Calculated properties

Crystal	Symmetry	Theory	Remark	Result
Fe3Pt2Co3	P-4m2	PBEsol	another spin order may be lower	total magnetic moment per formula unit 13.96 μB
Ce7Ir3	#186	r2SCAN	-	magnetic moment 1.99 μB/formula unit
Ta8W	#139	PBEsol	-	net moment per formula unit 0.00 μB
Hg2AuNbF6	P-31m	r2SCAN+rVV10	-	magnetic moment per formula unit 0.00 μB
MnPtAu2	P4/mmm	r2SCAN	-	magnetic moment 0.00 μB/formula unit
Sc3Co4Al	I4/mmm	r2SCAN	-	total spin moment per formula unit 0.00 μB
K3BSe3	#11	r2SCAN+rVV10	-	net moment 0.00 μB/formula unit
Sc4CBi2	#139	r2SCAN	-	magnetic moment per formula unit 1.15 μB
Ba2BiHfO6	Fm-3m	r2SCAN	-	magnetic moment 0.00 μB per formula unit
Ce5Si3	#140	r2SCAN	-	net magnetic moment 6.9 μB per formula unit
Ti6IrGa	#200	PBEsol	-	magnetic moment 0.00 μB/formula unit
Sr7Sn3O2	#65	r2SCAN	-	net moment per formula unit 0.00 μB